r2SCAN, harmonic run on Mg2Y in Fd-3m, no. 227 finished: upper edge divided by lower edge of the lowest-frequency gap in the r2SCAN phonon spectrum (set to 1 without a gap) = 1.24, vibrational zero-point energy at the r²SCAN level = 30.0 meV/atom, r²SCAN-calculated S_vib at 298 K = 103.5 J/(mol K)
r2SCAN, harmonic run on BaGe2O5 in Cmce, no. 64 finished: upper edge divided by lower edge of the lowest-frequency gap in the r2SCAN phonon spectrum (set to 1 without a gap) = 1.04, vibrational zero-point energy at the r²SCAN level = 70.2 meV/atom, r²SCAN-calculated S_vib at 298 K = 151.2 J/(mol K)
r2SCAN, harmonic run on AuLaBa2O6 in C2/m, no. 12, element: Au finished: upper edge divided by lower edge of the lowest-frequency gap in the r2SCAN phonon spectrum (set to 1 without a gap) = 1.14, vibrational zero-point energy at the r²SCAN level = 51.4 meV/atom, r²SCAN-calculated S_vib at 298 K = 273 J/(mol K), gold phonon band centre ωav (r2SCAN) = 206 cm⁻¹, gold mean force constant ⟨F⟩ calculated with r2SCAN = 754 N/m, single-axis r.m.s. atomic displacement √⟨u²⟩ of Au at T = 0 K (r2SCAN meta-GGA) = 0.0251 angstrom
r2SCAN, harmonic run on monoclinic Sr2SiO4 finished: upper edge divided by lower edge of the lowest-frequency gap in the r2SCAN phonon spectrum (set to 1 without a gap) = 1.06, vibrational zero-point energy at the r²SCAN level = 69.6 meV/atom, r²SCAN-calculated S_vib at 298 K = 152.6 J/(mol K); vs observed: standard entropy 153 J/(mol K) (monoclinic)
r2SCAN, harmonic run on Pd3K2Te4 in Fddd, no. 70, element: K finished: upper edge divided by lower edge of the lowest-frequency gap in the r2SCAN phonon spectrum (set to 1 without a gap) = 1.07, vibrational zero-point energy at the r²SCAN level = 19.6 meV/atom, r²SCAN-calculated S_vib at 298 K = 417.6 J/(mol K), potassium phonon band centre ωav (r2SCAN) = 73 cm⁻¹, potassium mean force constant ⟨F⟩ calculated with r2SCAN = 13 N/m, single-axis r.m.s. atomic displacement √⟨u²⟩ of K at T = 0 K (r2SCAN meta-GGA) = 0.0794 angstrom
r2SCAN, harmonic run on BeZnO2 in I-42d, no. 122 finished: upper edge divided by lower edge of the lowest-frequency gap in the r2SCAN phonon spectrum (set to 1 without a gap) = 1.14, vibrational zero-point energy at the r²SCAN level = 86.3 meV/atom, r²SCAN-calculated S_vib at 298 K = 56.4 J/(mol K)
r2SCAN, harmonic run on Bi2TiO5 in Cmc21 finished: upper edge divided by lower edge of the lowest-frequency gap in the r2SCAN phonon spectrum (set to 1 without a gap) = 1.1, vibrational zero-point energy at the r²SCAN level = 56.9 meV/atom, r²SCAN-calculated S_vib at 298 K = 206.4 J/(mol K)
r2SCAN, harmonic run on hexagonal antiperovskite BiBa3N finished: upper edge divided by lower edge of the lowest-frequency gap in the r2SCAN phonon spectrum (set to 1 without a gap) = 1.25, vibrational zero-point energy at the r²SCAN level = 21.8 meV/atom, r²SCAN-calculated S_vib at 298 K = 235.0 J/(mol K)
r2SCAN, harmonic run on LiAlSe2O8 in C2, no. 5 finished: upper edge divided by lower edge of the lowest-frequency gap in the r2SCAN phonon spectrum (set to 1 without a gap) = 1.05, vibrational zero-point energy at the r²SCAN level = 81.5 meV/atom, r²SCAN-calculated S_vib at 298 K = 239 J/(mol K)
r2SCAN, harmonic run on ErLiS2 in R-3m, no. 166, element: Li finished: upper edge divided by lower edge of the lowest-frequency gap in the r2SCAN phonon spectrum (set to 1 without a gap) = 1, vibrational zero-point energy at the r²SCAN level = 35.9 meV/atom, r²SCAN-calculated S_vib at 298 K = 121.2 J/(mol K), lithium phonon band centre ωav (r2SCAN) = 197 cm⁻¹, lithium mean force constant ⟨F⟩ calculated with r2SCAN = 16.9 N/m, single-axis r.m.s. atomic displacement √⟨u²⟩ of Li at T = 0 K (r2SCAN meta-GGA) = 0.1148 angstrom
r2SCAN, harmonic run on AuNb2TaC2S in R3m, no. 160 finished: upper edge divided by lower edge of the lowest-frequency gap in the r2SCAN phonon spectrum (set to 1 without a gap) = 1.26, vibrational zero-point energy at the r²SCAN level = 56.7 meV/atom, r²SCAN-calculated S_vib at 298 K = 173.6 J/(mol K)
r2SCAN, harmonic run on ZnZr2N in Cmcm, no. 63 finished: upper edge divided by lower edge of the lowest-frequency gap in the r2SCAN phonon spectrum (set to 1 without a gap) = 1.54, vibrational zero-point energy at the r²SCAN level = 45.7 meV/atom, r²SCAN-calculated S_vib at 298 K = 108.4 J/(mol K)